DFT results

According to DFT (r2SCAN), La2RhZn3Ge4 (space group P-4m2) has an energy above hull of 68 meV/atom, a cohesive energy of 3.92 eV/atom, a states at Fermi level of 0.45 per eV per atom, an unenhanced Sommerfeld coefficient of 10.5 mJ/(mol K²) and a density of 7.43 g/cm³.
According to DFT (r2SCAN), SrPd (space group P63/mmc) has an energy above hull of 16 meV/atom, a cohesive energy of 3.54 eV/atom, a states at Fermi level of 0.41 per eV per atom, an unenhanced Sommerfeld coefficient of 1.96 mJ/(mol K²) and a density of 5.74 g/cm³.
According to DFT (r2SCAN), La3Ir2Ge7 (space group Cmmm) has an energy above hull of 70 meV/atom, a cohesive energy of 5.18 eV/atom, a states at Fermi level of 0.51 per eV per atom, an unenhanced Sommerfeld coefficient of 14.4 mJ/(mol K²), a density of 8.56 g/cm³ and a formation energy with spin-orbit coupling of -0.746 eV/atom.
At the DFT (r2SCAN) level, EuMg2Cu9 (space group P63/mmc) shows an energy above hull of 0.0 meV/atom, a cohesive energy of 3.51 eV/atom, a states at Fermi level of 0.43 per eV per atom, an unenhanced Sommerfeld coefficient of 12.1 mJ/(mol K²) and a density of 7.36 g/cm³.
According to DFT (r2SCAN), SrMg2Zn2In2 (space group R-3m) has an energy above hull of 66 meV/atom, a cohesive energy of 2.12 eV/atom, a states at Fermi level of 0.26 per eV per atom, an unenhanced Sommerfeld coefficient of 4.34 mJ/(mol K²) and a density of 4.87 g/cm³.
According to DFT (r2SCAN), La6IrIn3 (space group Pnnm) has an energy above hull of 73 meV/atom, a cohesive energy of 4.35 eV/atom, a states at Fermi level of 0.73 per eV per atom, an unenhanced Sommerfeld coefficient of 17.1 mJ/(mol K²), a density of 7.21 g/cm³ and a formation energy with spin-orbit coupling of -0.561 eV/atom.
According to DFT (r2SCAN), BaCuMnS3 (space group Cmcm) has an energy above hull of 48 meV/atom, a cohesive energy of 4.26 eV/atom, a states at Fermi level of 0.46 per eV per atom, an unenhanced Sommerfeld coefficient of 6.48 mJ/(mol K²) and a density of 4.73 g/cm³.
At the DFT (r2SCAN) level, BaAu11Al (space group C2/m) shows an energy above hull of 11 meV/atom, a cohesive energy of 3.63 eV/atom, a states at Fermi level of 0.26 per eV per atom, an unenhanced Sommerfeld coefficient of 7.9 mJ/(mol K²), a density of 15.27 g/cm³ and a formation energy with spin-orbit coupling of -0.297 eV/atom.